1. GaAu3Cu12 (#123): r2SCAN energy of formation -0.05 eV per atom
2. TiVSi4 (#22): HSE06 (remark: doubtful: it includes the strain energy of another functional's geometry) energy of formation -0.54 eV per atom
3. MnTa2B2 (#127): r2SCAN energy of formation -0.70 eV per atom
4. Co2Cu5Ni5 (C2/m): r²SCAN+rVV10 (remark: doubtful: it includes the strain energy of another functional's geometry) energy of formation 0.08 eV per atom
5. BaCo2In3 (Cmcm): r2SCAN energy of formation -0.14 eV per atom
6. SnSc3O (#221): r2SCAN energy of formation -1.61 eV per atom
7. MgCa2H6 (#164): RPA@r²SCAN energy of formation -0.46 eV per atom
8. Ag17Rb2 (#69): r²SCAN+rVV10 energy of formation 0.04 eV per atom